Simulation summary

Crystal & Space group & Theory & Remark & Result \\
\hline
Cl6NaRb2Sb & Fm-3m & r2SCAN+rVV10 & - & magnetic moment 0.00 μB per formula unit \\
NbTeF2 & P21/m & r2SCAN+rVV10 & - & net moment per formula unit 0.00 μB \\
Cu6La2Sr & P6/mmm & DFT (LDA) & - & total magnetic moment 0.00 μB per formula unit \\
Ge5Nb & P4/mmm & DFT-r2SCAN & - & net moment per formula unit 0.00 μB \\
Co8MgSc3 & R3m & DFT-r2SCAN & - & magnetic moment 10.00 μB/formula unit \\
Sc4O & Cmce & r2SCAN+rVV10 & the magnetic order is undecided & net magnetic moment 2.51 μB/formula unit \\
F10O9Zr7 & Pbam & r2SCAN+rVV10 & - & magnetic moment 0.00 μB/formula unit \\
AgAsOTh & P4/nmm & HSE06+D3 & - & net magnetic moment 0.00 μB per formula unit \\